Compound; Symmetry; Functional; Result
C14H15N3; #9; r²SCAN+rVV10 shifted to the HSE06 gap; "refractive index n at 13° from [100] (λ = 589 nm) 1.81; n (E ∥ b, λ = 589 nm) 1.87; 589 nm refractive index for polarization 37° off the c-axis 1.92"
Rb3Ag2UCl9; #12; r²SCAN+U shifted to the HSE06 gap; "refractive index at 589 nm for light polarized almost perpendicular to the bc plane 1.84; n (E ∥ b, λ = 589 nm) 1.93; 589 nm refractive index for polarization 8° off the c-axis 1.98"
Zn2Ni3O8; #12; r²SCAN+U shifted to the HSE06 gap; "refractive index n at 4° from [100] (λ = 589 nm) 2.96; n (E ∥ b, λ = 589 nm) 3.15; 589 nm index of refraction with vibration direction nearly normal to (001) 3.28"
SrMg3SnN4; #88; r²SCAN shifted to the HSE06 gap; "refractive index for 589 nm light polarised normal to the c axis 2.43; index of refraction along c at a wavelength of 589 nm 2.38"
YAu3F12; #167; r²SCAN shifted to the HSE06 gap; "refractive index for 589 nm light polarised normal to the c axis 1.73; index of refraction along c at a wavelength of 589 nm 1.57"
Ni2CoCl6; #12; r²SCAN+U+rVV10 shifted to the HSE06 gap; "refractive index n at 29° from [100] (λ = 589 nm) 1.90; 589 nm refractive index for polarization 44° off the c-axis 1.97; n (E ∥ b, λ = 589 nm) 1.98"
PbHg2UO6; #148; r²SCAN shifted to the HSE06 gap; "refractive index for 589 nm light polarised normal to the c axis 2.51; index of refraction along c at a wavelength of 589 nm 2.40"
LaAg5Cl8; I-4; r²SCAN shifted to the HSE06 gap; "refractive index for 589 nm light polarised normal to the c axis 2.03; index of refraction along c at a wavelength of 589 nm 2.05"